Simulation summary

| Compound | Symmetry | Theory | Result |
|---|---|---|---|
| C<sub>15</sub>H<sub>18</sub>O<sub>5</sub>S<sub>2</sub> | Cc, monoclinic | r²SCAN+rVV10 | number of 2p electrons per carbon atom in filled states 2.9; centre of gravity of the occupied C 2p states with respect to the top of the valence band -4.62 eV; number of 1s electrons per hydrogen atom in filled states 0.7; centre of gravity of the occupied H 1s states with respect to the top of the valence band -5.03 eV; number of 2p electrons per oxygen atom in filled states 4.7; centre of gravity of the occupied O 2p states with respect to the top of the valence band -3.41 eV |
| Ba<sub>4</sub>GeSb | C2/c, monoclinic | r2SCAN | number of 5s electrons per antimony atom in filled states 1.8; antimony 5s band centre (filled states only, Fermi level at zero) -8.99 eV; number of 5p electrons per antimony atom in filled states 4.9; antimony 5p band centre (filled states only, Fermi level at zero) -2.25 eV |
| defect chalcopyrite HgIn<sub>2</sub>Se<sub>4</sub> | - | r²SCAN+rVV10 | number of 5d electrons per mercury atom in filled states 10; centre of gravity of the occupied Hg 5d states with respect to the top of the valence band -6.34 eV; number of 5s electrons per indium atom in filled states 1.0; centre of gravity of the occupied In 5s states with respect to the top of the valence band -5.85 eV; number of 5p electrons per indium atom in filled states 1.6; number of 4p electrons per selenium atom in filled states 4.6 |
| Rh2CrAl | P4/mmm | r2SCAN | number of 4d electrons per rhodium atom in filled states 8.4; rhodium 4d band centre (filled states only, Fermi level at zero) -3.09 eV; number of 3d electrons per chromium atom in filled states 4.8; chromium 3d band centre (filled states only, Fermi level at zero) -2.11 eV; number of 3p electrons per aluminum atom in filled states 2.2; aluminum 3p band centre (filled states only, Fermi level at zero) -3.99 eV |
| MnPd<sub>12</sub>Bi<sub>3</sub> | P4/mmm, tetragonal | r2SCAN | number of 3d electrons per manganese atom in filled states 5.4; manganese 3d band centre (filled states only, Fermi level at zero) -3.16 eV; number of 4d electrons per palladium atom in filled states 9.3; palladium 4d band centre (filled states only, Fermi level at zero) -2.87 eV; number of 6s electrons per bismuth atom in filled states 1.7; bismuth 6s band centre (filled states only, Fermi level at zero) -11.48 eV |
| orthorhombic Y2TiO5 | Pnma | r2SCAN | number of 4d electrons per yttrium atom in filled states 1.1; centre of gravity of the occupied Y 4d states with respect to the top of the valence band -2.37 eV; number of 3d electrons per titanium atom in filled states 2.0; centre of gravity of the occupied Ti 3d states with respect to the top of the valence band -2.99 eV; number of 2p electrons per oxygen atom in filled states 4.9; centre of gravity of the occupied O 2p states with respect to the top of the valence band -1.90 eV |
| CaNiAs<sub>2</sub> | P4/nmm, tetragonal | r2SCAN | number of 3d electrons per nickel atom in filled states 8.9; nickel 3d band centre (filled states only, Fermi level at zero) -2.28 eV; number of 4s electrons per arsenic atom in filled states 1.8; arsenic 4s band centre (filled states only, Fermi level at zero) -11.09 eV; number of 4p electrons per arsenic atom in filled states 3.9; arsenic 4p band centre (filled states only, Fermi level at zero) -3.25 eV |
| CsAg5Cl8 | P-1 | r²SCAN+rVV10 | number of 5p electrons per cesium atom in filled states 6.0; centre of gravity of the occupied Cs 5p states with respect to the top of the valence band -7.48 eV; number of 4d electrons per silver atom in filled states 9.7; centre of gravity of the occupied Ag 4d states with respect to the top of the valence band -2.66 eV; number of 3p electrons per chlorine atom in filled states 5.6; centre of gravity of the occupied Cl 3p states with respect to the top of the valence band -2.87 eV |